{"formula": "Zr67W21Si12 glass", "xc": "r2SCAN", "remark": "a learned potential made the glass", "electrical resistivity at room temperature from the Kubo-Greenwood formula [micro-ohm cm]": 160}